scheelite-type strontium molybdate
functional: DFT-r2SCAN
elastic constant (C16): -13.4 GPa